DFT results

La₃Au₃AsP₂H₃ (space group R3)
functional: DFT (PBEsol)
unit cell volume (hexagonal axes): 626.3 Å³
number of atoms in the cell: 36

Ga₃Al₂P₅ (space group R3m)
functional: DFT (PBE)
unit cell volume (hexagonal axes): 625.6 Å³
number of formula units Z: 3
volume per atom: 20.85 Å³

Al₄B₂P₅Sb (space group P3m1)
functional: PET-OMat-S (machine-learned potential)
unit cell volume: 225.9 Å³
number of atoms in the cell: 12
volume per atom: 18.82 Å³

Hf₆PtAl₂ (space group P-62m)
functional: r²SCAN+SOC
unit cell volume: 180.7 Å³
number of atoms in the cell: 9
volume per atom: 20.08 Å³